{"formula": "LaCrO3", "sg": "R-3c", "case": "+3% biaxial strain in the (10-10) plane", "xc": "DFT-PBEsol", "computed E_g^dir [eV]": 1.330, "lab value": "unstrained LaCrO3 (orthorhombic, Pnma): optical gap 3.4 eV (optical measurement)"}
{"formula": "CdAl4P4Se", "sg": "R3m", "xc": "DFT-HSE06", "computed E_g^dir [eV]": 3.094}